We ran r2SCAN+U on a neutral Ba vacancy in BaMnF4 [Cmc21] (Ba-rich) and found that its defect formation energy is 8.3 eV.